First-principles data

At the r2SCAN level, sodalite-type strontium sulfoaluminate in I-43m shows a bulk over shear modulus of 2.04, a longitudinal sound speed of 6.97 km/s, a transverse sound speed of 3.80 km/s, a mean sound speed of 4.23 km/s, a Debye temperature of 502 K and a minimum lattice thermal conductivity of 1.3 W/(m K).
At the r2SCAN+rVV10 level, ThRaAs2 in R-3m shows an energy above hull of 0.0 meV/atom, a cohesive energy of 5.03 eV/atom, a density of 7.66 g/cm³ and a formation energy with spin-orbit coupling of -1.492 eV/atom.